Computed values

DFT (LDA) run on Sn2SeTe, sheet, +1.2% biaxial strain in its plane finished: ionization potential = 4.2 eV
r2SCAN with HSE06 band edges run on RbTiO(PO4) (Pna21), Cl on O's site, site 4a at 0.22 0.55 0.68 finished: zero phonon line (hole capture at charge 0) = 3.87 eV, relaxation energy (hole capture at charge 0) = 0.88 eV, mean phonon energy (hole capture at charge 0) = 92 meV, lower bound on the Huang Rhys factor (hole capture at charge 0) = 9.5, classical barrier to nonradiative capture (hole capture at charge 0) = 2.54 eV, emission peak if radiative (hole capture at charge 0) = 2.99 eV
BEEF-vdW run on MoPtNi₂(100) slab (I4̄m2, no. 119), 5.4-Å-thick slab finished: work function = 5.0 eV
r2SCAN+SOC run on MgSc₂HfN₄ (P2/m, no. 10) (remark: The undoped crystal's own electrons and holes change the coefficient by 10 μV/K or more up to 10¹⁸ per cm³ at 300 K, up to 10²⁰ at 600 K and up to 10²⁰ at 900 K, and the second set's often at heavier doping and lower temperature too. Those values, of which some even have their sign reversed, hang on the gap, and on giving electrons and holes the same relaxation time. r2SCAN usually makes a gap too narrow. HSE06 gives these bands a gap of 0.72 eV) finished: undoped Seebeck coefficient (300 K) = -148 μV/K, undoped Seebeck coefficient (600 K) = -101 μV/K, undoped Seebeck coefficient (900 K) = -87 μV/K
DFT-HSE06 run on Ga₃InP₃Sb (Amm2, no. 38) finished: energy of formation = -0.4 eV per atom
DFT-r2SCAN run on AgIn₂AsTe₂ (I4̄m2, no. 119) finished: net moment = 0.0 μB per atom
DFT-HSE06 run on β-SbBr₃ finished: calculated band gap = 3.8 eV
r2SCAN shifted to the HSE06 gap run on Tl2CuCl3F (Cmmm) finished: calculated onset above band gap = 0.21 eV, onset of direct absorption at 10 per μm = 3.36 eV, direct absorption at 589 nm = 0.00 per μm, efficiency of an ideal solar cell 0.5 μm thick by direct absorption = 5.8 %
DFT-r2SCAN run on FePd2Te2 (P21/m) finished: calculated band gap = 0.0 eV
DFT-HSE06 run on LaScAl₂O₆ (P4/mmm, no. 123), m/n superlattice, m = 1, n = 1 finished: calculated band gap = 3.4 eV
DFT-r2SCAN run on Ba2TiSnO6 (Fm-3m), at 300 K finished: median free path (heat carriers) = 42 nm, median speed (heat carriers) = 3.3 km/s, median lifetime (heat carriers) = 9.5 ps
r2SCAN+rVV10 run on Tl₂In₂Ga₂Te₉ (P4̄, no. 81) finished: energy of formation = -0.4 eV per atom
r2SCAN+rVV10 with HSE06 band edges run on SbAsSe3 (Pnma), interstitial H finished: transition level above valence band (+1/-1) = 0.81 eV, transition level below conduction band (+1/-1) = 0.12 eV
DFT-r2SCAN run on Hf2Co2Ni5 (C2/m) finished: electrons per atom (filled shells, Hf 5d) = 3.2, band centre from the Fermi level (filled shells, Hf 5d) = -2.86 eV, electrons per atom (filled shells, Co 3d) = 7.8, band centre from the Fermi level (filled shells, Co 3d) = -2.67 eV, electrons per atom (filled shells, Ni 3d) = 8.8, band centre from the Fermi level (filled shells, Ni 3d) = -2.07 eV
DFT-r2SCAN run on DyWC₂ (Pnma, no. 62) finished: states at the Fermi level = 0.28 per eV per atom
r2SCAN+rVV10 run on Cs₃Ag₂Br₇ (I4/mmm, no. 139) finished: nearest neighbours (Ag–Br) = 2.67 Å, nearest neighbours (Cs–Br) = 3.58 Å
DFT-r2SCAN run on La₃CoGe₃ (C2/m, no. 12) finished: net moment = 0.0 μB per atom
DFT-r2SCAN run on PrGaO₃(101̄4) slab (R3̄c, no. 167) (remark: 4f levels left out) finished: surface ionization energy = 6.5 eV
DFT-r2SCAN run on RhPtZnGa (Pmmm, no. 47) finished: bulk modulus = 203 GPa
r2SCAN+U run on Ca₃Fe₄V₆O₂₄ (P1̄, no. 2) finished: net moment = 0.0 μB per atom
DFT-PBEsol run on NaGaSi (P6₃/mmc, no. 194) finished: volume = 22 Å³ per atom
r2SCAN+rVV10 run on Cs₈BeZr₆Br₂₀ (Fm3̄m, no. 225) finished: field gradient's asymmetry (Zr) = 0.00, quadrupole coupling size (Zr) = 47.7 MHz, highest NQR line (Zr) = 14.3 MHz
r2SCAN+U run on BaGe₂VO₆ (C2/c, no. 15) finished: largest atomic moment = 2.26 μB, magnetisation = 0.00 T, lead of parallel spins over the best other order = -10 meV per magnetic atom
r2SCAN+DMFT at 600 K with a fixed double counting, paramagnetic run on CrTe (P4/nmm, no. 129), double counting: fixed, kelvin: 600 finished: paramagnet's gap by DMFT = 0.0 eV, paramagnet's largest lasting local moment along one axis by DMFT = 3.44 μB, largest instantaneous local moment along one axis by DMFT = 3.72 μB [observed: CrTe (B8_1 (NiAs type), P63/mmc): band gap 0 eV (metallic, no gap)]
DFT-r2SCAN run on WMo₂Fe (Cmm2, no. 35) finished: energy of formation = 0.1 eV per atom
optB88-vdW run on ZrTiS₄ (P2/m, no. 10), under biaxial strain of +3% in the (100) plane finished: volume = 22 Å³ per atom
DFT-r2SCAN run on BaMg2(PO4)2 (P-3) finished: electron mass (in the ab plane) = 0.54 m_e, electron mass (along c) = 0.56 m_e
DFT-r2SCAN run on ScTiGe (I4/mmm, no. 139) finished: magnetisation = 0.34 T, spin polarisation at Fermi level = 42 %
r2SCAN+U run on BiNiNpO6 (P-31c) finished: electrons per atom (filled shells, Bi 6s) = 1.8, band centre from the valence band top (filled shells, Bi 6s) = -8.36 eV, electrons per atom (filled shells, Bi 6p) = 1.1, band centre from the valence band top (filled shells, Bi 6p) = -4.37 eV, electrons per atom (filled shells, Ni 3d) = 8.2, band centre from the valence band top (filled shells, Ni 3d) = -3.10 eV
spin-polarised G0W0 from r2SCAN (with r2SCAN+U's spin-orbit coupling added) run on InVO3 (Pnma), start: r²SCAN finished: splitting of the conduction edge between the spins by G0W0 from r2SCAN with spin-orbit coupling = 0.00 eV, margin from the conduction edge up to the lowest empty d level by G0W0 from r2SCAN with spin-orbit coupling = 0.58 eV
DFT-r2SCAN run on Ni₃P(001) slab (Cmcm, no. 63), Ni termination above NiP finished: tensile surface stress averaged over directions = 2.5 N/m
DFT-r2SCAN run on Sc2In3Al (Cmmm) finished: permittivity at 633 nm (ε1) = -2.6, permittivity at 633 nm (ε2) = 26